Compound; Space group; Functional; Remark; Result
TmPt2; Fd-3m; vdW-DF-cx; 4f moments left out; total magnetic moment per atom 0.00 Bohr magnetons per atom
Ni9AlSn2; P4/mmm; DFT-r2SCAN; metallic, and in good metals electrons carry most of the heat; "Pugh ratio (K/G) 2.13; longitudinal sound velocity vL 5.83 km/s; shear sound velocity 3.13 km/s; average acoustic velocity 3.50 km/s; Debye temperature θD 454 K; amorphous limit of the lattice thermal conductivity 1.3 W m⁻¹ K⁻¹"
K2MgPt2O6; C2/m; DFT-HSE06; -; "computed Eg^dir 3.95 eV; computed Eg^SOC 3.66 eV; computed minimum vertical band gap in the presence of SOC 3.85 eV"